First-principles data

1. In4GaP4Bi (Imm2): DFT-HSE06 cell volume V 533.9 Å³, number of atoms in the cell 20
2. KBaP (Pnma, orthorhombic): r2SCAN+rVV10 unit cell volume 445.6 Å³, number of formula units Z 4
3. B1 NaBr: PET-MAD-S 1.6 (machine-learned potential) cell volume V (8 atoms) 210.7 Å³
4. Y3LuGa2B2 (Cm, monoclinic): DFT-HSE06 cell volume 318.2 Å³, number of atoms in the cell 16, volume per atom 19.89 Å³
5. Sn5C3 (P-43m, cubic): vdW-DF-C09 unit cell volume 165.4 Å³, number of atoms in the cell 8, volume per atom 20.68 Å³
6. Ge3Si (P-4m2): GFN1-xTB (tight binding) volume of the unit cell (4 atoms) 94.89 Å³
7. InAlN2 (I-42d, tetragonal): r2SCAN+rVV10 cell volume V 202.2 Å³, number of formula units Z 4
8. KTl2IrBr8 (P2/m, monoclinic): r2SCAN+rVV10 unit cell volume 374.6 Å³, number of atoms in the cell 12
9. HfZrMoCu (F-43m, cubic): DFT-r2SCAN unit cell volume 282.6 Å³, number of formula units Z 4
10. SrNi2C2 (Pbam, orthorhombic): DFT-r2SCAN unit cell volume 153.2 Å³, number of formula units Z 2
11. In2HfC (P6_3/mmc, hexagonal): DFT-HSE06 cell volume 149.5 Å³, number of formula units Z 2
12. HfMoCN (P3m1): DFT (LDA) volume of the conventional unit cell (4 atoms) 42.97 Å³